DFT results

## ScAgTe2 (R3m)
r2SCAN meta-GGA results
volume of the unit cell (hexagonal axes, Z = 3): 350.5 Å³

## Hf3Ge3N8 (Imm2)
r2SCAN+D3(BJ)-ATM results
volume of the unit cell (Z = 2): 333.3 Å³

## CaGe4O9 (C2)
r2SCANh results
volume of the unit cell (Z = 2): 336.6 Å³
volume per atom: 12.02 Å³

## Cd2HgZnSe4 (R3m)
DFT (PBEsol) results
volume of the unit cell (hexagonal axes): 643.4 Å³
number of formula units Z: 3

## Mg7Ta16SbO48 (Fmmm)
HSE06 hybrid DFT results
volume of the unit cell (288 atoms): 3335 Å³

## Y8O3N3 (C222)
r2SCAN meta-GGA results
volume of the unit cell (Z = 2): 465.1 Å³

## Ti5Cu6Al (Immm)
HSE06 hybrid DFT results
volume of the unit cell (Z = 2): 342.9 Å³

## Nb3S5Se (P3m1)
rev-vdW-DF2 results
volume of the unit cell: 176.5 Å³
number of formula units Z: 1

## ScInTe2 (P6_3/mmc)
DFT (PBEsol) results
volume of the unit cell (8 atoms): 232.0 Å³

## ZrV2Al2 (P4/mbm)
r2SCAN meta-GGA results
volume of the unit cell (10 atoms): 161.3 Å³
volume per atom: 16.13 Å³

## cubic GeTe (Fm-3m)
PET-OMAD-S (machine-learned potential) results
volume of the unit cell (8 atoms): 205.2 Å³
volume per atom: 25.66 Å³

## Ge7C (P-43m)
r2SCAN meta-GGA results
volume of the unit cell: 158.8 Å³
number of atoms in the cell: 8
volume per atom: 19.86 Å³

## BaAu (P6_3/mmc)
DFT (PBEsol) results
volume of the unit cell (4 atoms): 133.1 Å³

## Nb6PtCu (Pm-3)
r2SCAN meta-GGA results
volume of the unit cell (Z = 1): 135.8 Å³

## MgTa3H4 (P2/m)
r2SCAN meta-GGA results
volume of the unit cell: 84.40 Å³
number of formula units Z: 1
volume per atom: 10.55 Å³

## AlAu (R-3m)
SevenNet-0 (machine-learned potential) results
volume of the unit cell (hexagonal axes): 105.0 Å³
number of atoms in the cell: 6

## Ca2ZrTiO6 (I4/m)
rigid-ion Morse (force field) results
volume of the unit cell: 245.6 Å³
number of formula units Z: 2

## VCr3W2 (Amm2)
SevenNet-0 (machine-learned potential) results
volume of the unit cell (12 atoms): 161.3 Å³

## K2SiN2 (Ibam)
r2SCAN meta-GGA results
volume of the unit cell: 329.4 Å³
number of atoms in the cell: 20

## Mg2ScNbO6 (P4/mmm)
DFT (PBEsol) results
volume of the unit cell (Z = 1): 124.3 Å³

## LaRhTe (P3m1)
r2SCAN meta-GGA results
volume of the unit cell: 73.86 Å³
number of formula units Z: 1
volume per atom: 24.62 Å³

## Na4NpO5 (I4/m)
r2SCAN meta-GGA results
volume of the unit cell (20 atoms): 257.2 Å³

## Ta2FeRu5B2 (P4/mbm)
r2SCAN meta-GGA results
volume of the unit cell: 253.2 Å³
number of formula units Z: 2

## La18Ir3CoNi2 (P-1)
r2SCAN meta-GGA results
volume of the unit cell (Z = 1): 829.9 Å³
volume per atom: 34.58 Å³

## TeSe (P1)
HSE06+D3 results
volume of the unit cell: 189.0 Å³
number of atoms in the cell: 6
volume per atom: 31.50 Å³

## Y2MgO4 (P4/mmm)
r2SCAN meta-GGA results
volume of the unit cell: 95.41 Å³
number of atoms in the cell: 7

## Ta6W5Nb (Immm)
r2SCAN meta-GGA results
volume of the unit cell: 407.4 Å³
number of atoms in the cell: 24

## Sn3CSi6 (Cm)
HSE06 hybrid DFT results
volume of the unit cell (20 atoms): 432.0 Å³

## Ga8Si3GeO4 (C2)
PET-MAD-S 1.6 (machine-learned potential) results
volume of the unit cell: 534.1 Å³
number of formula units Z: 2

## CsAgH2I4 (I422)
DFT-LDA results
volume of the unit cell (Z = 2): 481.2 Å³

## ScNbSi4 (I4/mmm)
DFT (PBEsol) results
volume of the unit cell (Z = 2): 205.6 Å³

## Ti2WB2 (P4/mbm)
HSE06 hybrid DFT results
volume of the unit cell: 113.8 Å³
number of atoms in the cell: 10